cubic ZnMg [No. 221] by DFT (r2SCAN) → unit cell volume (2 atoms) 34.72 Å³, volume per atom 17.36 Å³
D019 Ir₃Mo by PET-OMat-S (machine-learned potential) → unit cell volume (Z = 2) 116.8 Å³